Calculated properties

* ZnRu2Y3(110) slab (space group P4/mmm, tetragonal), 4.8 Å film: HSEsol (remark: doubtful: it includes the strain energy of another functional's geometry) surface formation energy 1.46 J/m2
* RbBSe3 (space group P2_1/c, monoclinic), O(Se) defect, site 4e at 0.04 0.69 0.86, in the growth that favours it most: r2SCAN+rVV10 with HSE06 band edges (remark: further charges may be stable) defect formation energy with EF halfway between the VBM and CBM 0.90 eV
* SnTi3O8 (space group Immm, orthorhombic), Ti 2p3/2 XPS peak: DFT-HSE06 EB measured from E_VBM 455.87 eV
* amorphous HfO2, S on Hf's site, mean over sites: DFT-HSE06 (remark: this method failed its lab check; a learned potential made the glass) (2+/0) thermodynamic transition level above the valence band edge 2.53 eV, (2+/0) thermodynamic transition level below the conduction band edge 3.08 eV
* CaTiO5P (space group C2/c, monoclinic): r2SCAN+U splitting between the top valence band and the next same-spin band 0.00 eV
* RhV2Ti2 (space group I4/mmm, tetragonal): DFT-r2SCAN density ρ 6.86 g cm⁻³
* GaCu4Y5 (space group P4/mmm, tetragonal): DFT-r2SCAN elastic stiffness constant C11 118 GPa, elastic stiffness constant C12 50.4 GPa, elastic stiffness constant C13 52.3 GPa, elastic stiffness constant C33 118 GPa, elastic stiffness constant C44 38.4 GPa, elastic stiffness constant C66 40.9 GPa
* AlInN2(010) slab (space group Pna2_1, orthorhombic), 16.6 Å film: HSEsol surface ionization potential 6.30 eV
* MoNaSi2O6 (space group C2/c, monoclinic): DFT-HSE06 calculated smallest direct gap 3.79 eV
* Zn2Pd4La3 (space group C2/m, monoclinic): DFT-r2SCAN absorption cross section per particle volume (C_abs/V) for a small sphere immersed in water, 400 to 700 nm 22 μm²/μm³, absorption cross section per particle volume (C_abs/V) for a small sphere immersed in water, 700 to 1350 nm 5.6 μm²/μm³
* CoRhIr2 (space group Cm): DFT-r2SCAN absolute value of the spin moment μS at the Co site (SOC included) 1.98 Bohr magnetons
* Sn2PbBa3O9 (space group P-3m1, trigonal): r2SCAN+SOC r2SCAN band gap with spin-orbit coupling 0.43 eV